First-principles data

Calculations on HfNb3In2 (P1) with HSE06 yield a unit cell volume of 235.3 Å³ and a number of formula units Z of 2.
With HSE06, we obtain for CoRhNi4Zn2C2 (I4/mmm, No. 139) a volume of the conventional unit cell (20 atoms) of 214.3 Å³.
Calculations on HfOsSi (F-43m, No. 216) with r2SCAN yield a unit cell volume (Z = 4) of 221.2 Å³.
With r²SCAN+rVV10, we obtain for Be2CrF6 (C2/c, No. 15) a conventional cell volume of 413.3 Å³ and a number of atoms in the cell of 36.
Calculations on HgMg3S4 (P3m1, No. 156) with SevenNet-0 (machine-learned potential) yield a conventional cell volume of 192.6 Å³ and a number of atoms in the cell of 8.
With HISS, we obtain for Ga3In2As4Sb (Cm, No. 8) a unit cell volume of 512.7 Å³ and a number of atoms in the cell of 20.
With optB88-vdW, we obtain for BaMg2As2 (C2/m, No. 12) a cell volume of 277.9 Å³, a number of atoms in the cell of 10 and a volume per atom of 27.79 Å³.
Calculations on Ru5Pt3Ag2 (Cmmm, No. 65) with CHGNet 0.3.0 (machine-learned potential) yield a unit cell volume of 306.7 Å³ and a number of formula units Z of 2.
Calculations on tin (Sn) (Pm-3m, No. 221) with PBE yield a unit cell volume (1 atom) of 29.24 Å³.
Calculations on BaNi2Pb2O7 (I4/mmm, No. 139) with SevenNet-0 (machine-learned potential) (remark: not the ground state) yield a unit cell volume (24 atoms) of 333.4 Å³.
Calculations on rhodium aluminide (RhAl) (R-3m, No. 166) with PBE yield a unit cell volume (hexagonal axes, 6 atoms) of 85.53 Å³.
Calculations on BaRh3Ge2 (P6/mmm) with SOGGA yield a volume of the conventional unit cell of 105.8 Å³ and a number of formula units Z of 1.
Calculations on GaAlN2 (R-3m, No. 166) with PBEsol yield a unit-cell volume (hexagonal axes, 12 atoms) of 106.2 Å³.
Calculations on AgAlSnS4 (I-4, No. 82) with MACE-MPA-0 (machine-learned potential) yield a unit cell volume (Z = 2) of 345.6 Å³.
With r²SCAN+rVV10, we obtain for Cs2Pt2In (C2/m, No. 12) a cell volume of 885.4 Å³ and a number of formula units Z of 4.
Calculations on SnZnO2 (R3m, No. 160) with PBEsol yield a volume of the unit cell (hexagonal axes) of 178.0 Å³ and a number of formula units Z of 3.